Computed values

We ran DFT-r2SCAN on intermetallic Y4NiSn8 (space group Pmm2, #25) and found that its DOS at EF with SOC is 0.33 per eV per atom.